DFT results

| compound | symmetry | theory | result |
|---|---|---|---|
| intermetallic IrAl₃ | P6₃/mmc | r²SCAN | Ir-5d N(EF) per eV per Ir atom 0.20; Al-3p N(EF) per eV per Al atom 0.15 |
| Ag₂AlBSe₄ | I-4 | perturbation theory (r²SCAN) | ε∞ (AMSET input) 7.0 |